DFT results

| formula | space group | functional | remark | result |
|---|---|---|---|---|
| rhombohedral In2Sc2YN5 | R3m, #160 | PBE | - | volume of the unit cell (hexagonal axes, Z = 3) 382.9 Å³ |
| TiCo2Pd | P4mm | MACE-MPA-0 (machine-learned potential) | - | volume of the conventional unit cell 53.31 Å³; number of atoms in the cell 4; volume per atom 13.33 Å³ |
| orthorhombic NiPtSi2 | Pmc21, #26 | PBE | - | volume of the conventional unit cell (8 atoms) 110.6 Å³ |
| monoclinic Zr6C3N2 | C2/m, #12 | r2SCAN+D3(BJ) | - | unit cell volume 301.8 Å³; number of atoms in the cell 22; volume per atom 13.72 Å³ |
| cubic Pb3CaF8 | Pm-3m, #221 | PET-MAD-S 1.6 (machine-learned potential) | - | unit cell volume (12 atoms) 196.9 Å³; volume per atom 16.41 Å³ |
| orthorhombic Pd3Cs3S4 | Cmmm, #65 | r2SCAN | - | conventional cell volume 628.0 Å³; number of atoms in the cell 20 |
| AlSiCN | P3m1 | r2SCAN | - | cell volume V 41.56 Å³; number of atoms in the cell 4; volume per atom 10.39 Å³ |
| orthorhombic NbTaCs2O6 | Pmm2, #25 | r2SCAN | - | unit cell volume 181.1 Å³; number of formula units Z 1; volume per atom 18.11 Å³ |
| monoclinic ZrAl2S5 | Cm, #8 | r2SCAN+rVV10 | - | volume of the conventional unit cell 1032 Å³; number of atoms in the cell 48 |
| orthorhombic AuRb2F | Pnma, #62 | r2SCAN+rVV10 | - | cell volume (Z = 4) 488.6 Å³ |
| orthorhombic SiNBr | Pca21, #29 | r2SCAN | - | conventional cell volume (12 atoms) 232.7 Å³; volume per atom 19.39 Å³ |
| CaAsP2 | P-1 | HSE06 | - | unit cell volume (8 atoms) 171.0 Å³ |
| hexagonal TiCu3Nb2 | P63/mmc, #194 | MACE-MPA-0 (machine-learned potential) | - | conventional cell volume (Z = 2) 177.4 Å³ |
| tetragonal MoSiAs | P4/nmm, #129 | PET-OMAD-S (machine-learned potential) | - | unit-cell volume (Z = 2) 90.45 Å³ |
| monoclinic CuBrCl | P2/m, #10 | LDA | doubtful | unit-cell volume (6 atoms) 120.5 Å³ |
| wurtzite GaP | - | r2SCAN+rVV10 | - | unit-cell volume 80.33 Å³; number of atoms in the cell 4; volume per atom 20.08 Å³ |